Computed values

compound & symmetry & system & functional & result \\
\hline
AgAl₅ & Pmmm & - & DFT-r2SCAN & volume per atom 16 Å3/atom \\
BaCu2Al5 & Immm & - & DFT-r2SCAN & shear modulus G 60.2 GPa; Young's modulus E 143 GPa; Poisson's ratio σ 0.19; mass per unit volume 4.43 g cm⁻³; bulk modulus B 75.1 GPa; elastic anisotropy (universal index) 0.09 \\
Th2Ga & I4/mcm & - & DFT-r2SCAN & main component Vzz of the EFG tensor at Th -46.5 ×10²¹ V/m²; EFG asymmetry parameter η at the Th site 0.19; magnitude of e²qQ/h at the Th site 3500 MHz; highest Th NQR frequency 1042 MHz; main component Vzz of the EFG tensor at Ga 6.47 ×10²¹ V/m²; EFG asymmetry parameter η at the Ga site 0.00 \\
In₆PuO₁₂ & R3̄ & - & DFT-r2SCAN & cohesive energy per atom 4.68 eV per atom; mass per unit volume 7.72 g cm⁻³; formation energy E_f calculated with spin–orbit coupling (SOC) -1.996 eV per atom \\
Ba4N2HBr & R-3m & (11-20) surface, 8.0 Å film & DFT-HSE06 & VBM depth below vacuum 2.7 eV \\
Sm2Os2Al & Immm & - & DFT-r2SCAN & heat of formation -0.4 eV per atom \\
Hf6RuGa2 & P-62m & - & DFT-r2SCAN & imaginary dielectric function ε2 (interband only) at 0.5 eV 73; imaginary dielectric function ε2 (interband only) at 0.75 eV 48; imaginary dielectric function ε2 (interband only) at 1 eV 30; imaginary dielectric function ε2 (interband only) at 1.25 eV 26; imaginary dielectric function ε2 (interband only) at 1.5 eV 20; imaginary dielectric function ε2 (interband only) at 2 eV 16 \\
Mn₂ThO₆ & C2/m & - & r²SCAN+U shifted to the HSE06 gap & computed absorption onset energy minus bandgap 0.02 eV; optical absorption edge at 10 μm⁻¹ (direct transitions only) 2.40 eV; direct contribution to the absorption coefficient at 589 nm 0.00 per μm; theoretical maximum power conversion efficiency of a 0.5 μm thick solar cell from direct absorption 18.0 % \\
Ti4RhGa3 & P4/mmm & - & DFT-r2SCAN & imaginary dielectric function ε2 (interband only) at 3 eV 14; imaginary dielectric function ε2 (interband only) at 5 eV 10 \\
MoRu4Co & R3 & +1.6% biaxial strain in the (0001) plane & DFT-PBEsol & lowest zone-center optical phonon frequency (negative if imaginary) 148.1 cm-1 \\
ZnLuAlSe₄ & I4̄ & - & DFT-HSE06 & computed smallest valence-to-conduction band gap at the same k-point 3.679 eV; 50th-percentile optical transition energy 6.453 eV \\
Sr2AuAs & R-3m & - & DFT-PBEsol & Debye characteristic temperature from elastic data 169.7 K \\
Y₈As₃Te₄Se & R3̄m & - & r²SCAN+rVV10 & worst-axis ρ0λ 42.8 ×10⁻¹⁶ Ω m² \\
LaPd₆Sb₄ & P6̄m2 & 121Sb Mössbauer parameters & DFT-r2SCAN & average Mössbauer isomer shift (IS) referenced to InSb 1.05 mm/s \\
HfZn₂Al & P4/mmm & - & DFT-r2SCAN & mean Bader atomic volume of hafnium 15.5 Å³; mean Bader atomic volume of zinc 16.9 Å³; mean Bader atomic volume of aluminum 15.3 Å³ \\
TiCrB₄ & P6/mmm & lattice fixed to that of MnCrB₄ & PBEsol+DMFT & highest long-lived on-site d-electron moment in the paramagnetic (PM) phase 0.430 μ_B; largest instantaneous d-shell magnetic moment 1.907 μ_B; quasiparticle mass enhancement 1/Z 1.340 \\